Simulation summary

Au2P2Se6 (C2/m, No. 12) by r²SCAN+rVV10 -> number of 5d electrons per gold atom in filled states 9.5, occupied Au 5d band centre relative to EF -4.19 eV, number of 3p electrons per phosphorus atom in filled states 3.1, number of 4p electrons per selenium atom in filled states 4.4, occupied Se 4p band centre relative to EF -3.48 eV
Th2AuSi3 (P-6m2, No. 187) by r2SCAN -> number of 3p electrons per silicon atom in filled states 2.8, occupied Si 3p band centre relative to EF -3.56 eV
Sr2Fe2O5 (Pbcm, No. 57) by r²SCAN+U -> number of 3d electrons per iron atom in filled states 5.7, VBM-referenced center of mass of the occupied Fe 3d partial DOS -5.71 eV, number of 2p electrons per oxygen atom in filled states 5.2, VBM-referenced center of mass of the occupied O 2p partial DOS -2.66 eV
SnH2F2 (P21, No. 4) by r²SCAN+rVV10 -> number of 2p electrons per fluorine atom in filled states 5.6, VBM-referenced center of mass of the occupied F 2p partial DOS -4.04 eV
Nd2PdGa12 (P4/nbm, No. 125) by r2SCAN -> number of 4p electrons per gallium atom in filled states 2.0, occupied Ga 4p band centre relative to EF -3.72 eV
K3Ag3Bi2 (R-3m, No. 166) by r²SCAN+rVV10 -> number of 6p electrons per bismuth atom in filled states 4.3, VBM-referenced center of mass of the occupied Bi 6p partial DOS -1.11 eV
Ti2VPtC (P4/mmm, No. 123) by r2SCAN -> number of 3d electrons per titanium atom in filled states 2.8, occupied Ti 3d band centre relative to EF -2.22 eV, number of 3d electrons per vanadium atom in filled states 3.8, occupied V 3d band centre relative to EF -1.86 eV, number of 5d electrons per platinum atom in filled states 8.9, occupied Pt 5d band centre relative to EF -3.41 eV
Sr2NiAgSn4 (Amm2, No. 38) by r2SCAN -> number of 3d electrons per nickel atom in filled states 9.0, occupied Ni 3d band centre relative to EF -1.67 eV, number of 4d electrons per silver atom in filled states 9.8, occupied Ag 4d band centre relative to EF -5.28 eV, number of 5s electrons per tin atom in filled states 1.5, occupied Sn 5s band centre relative to EF -7.42 eV
Mg2CuIn (Amm2, No. 38) by r2SCAN -> number of 3d electrons per copper atom in filled states 9.8, occupied Cu 3d band centre relative to EF -3.08 eV, number of 5s electrons per indium atom in filled states 1.5, occupied In 5s band centre relative to EF -5.93 eV, number of 5p electrons per indium atom in filled states 3.3, occupied In 5p band centre relative to EF -2.97 eV
ScNi2Sn (P63/mmc, No. 194) by r2SCAN -> number of 3d electrons per scandium atom in filled states 2.0, occupied Sc 3d band centre relative to EF -2.46 eV, number of 3d electrons per nickel atom in filled states 8.9, occupied Ni 3d band centre relative to EF -1.94 eV, number of 5s electrons per tin atom in filled states 1.4, occupied Sn 5s band centre relative to EF -8.47 eV
La2Au4Ga3Bi (P-4m2) by r2SCAN -> number of 5d electrons per lanthanum atom in filled states 2.0, occupied La 5d band centre relative to EF -2.46 eV, number of 4f electrons per lanthanum atom in filled states 0.2, occupied La 4f band centre relative to EF -1.88 eV, number of 5d electrons per gold atom in filled states 9.5, occupied Au 5d band centre relative to EF -5.04 eV
SrIn6Sn4 (P-6m2, No. 187) by r2SCAN -> number of 5p electrons per tin atom in filled states 2.7, occupied Sn 5p band centre relative to EF -2.82 eV
Ca2NF (R3m, No. 160) by r2SCAN -> number of 2p electrons per nitrogen atom in filled states 4.9, VBM-referenced center of mass of the occupied N 2p partial DOS -0.51 eV, number of 2p electrons per fluorine atom in filled states 5.8, VBM-referenced center of mass of the occupied F 2p partial DOS -5.96 eV
KAgSn2Br6 (P1, No. 1) by r²SCAN+rVV10 -> number of 5p electrons per tin atom in filled states 1.5, number of 4p electrons per bromine atom in filled states 5.4, VBM-referenced center of mass of the occupied Br 4p partial DOS -2.26 eV
K2Ag2SnTe4 (Fmm2) by r²SCAN+rVV10 -> number of 5p electrons per tin atom in filled states 2.3, number of 5s electrons per tellurium atom in filled states 1.8, VBM-referenced center of mass of the occupied Te 5s partial DOS -10.92 eV, number of 5p electrons per tellurium atom in filled states 4.7, VBM-referenced center of mass of the occupied Te 5p partial DOS -2.24 eV
Mg14CrZn (Amm2, No. 38) by r2SCAN -> number of 3d electrons per chromium atom in filled states 5.2, occupied Cr 3d band centre relative to EF -1.94 eV, number of 3d electrons per zinc atom in filled states 10, occupied Zn 3d band centre relative to EF -7.36 eV